HSE run on Ba3InBi (C2/m) finished: calculated energy band gap = 0.00 eV
GW (G0W0@r2SCAN) run on 4H-zinc sulphide, (11-20)-plane biaxial strain: -0.5% finished: calculated energy band gap = 3.55 eV; vs lab value: unstrained ZnS (4H, P63mc): band gap = 3.85 eV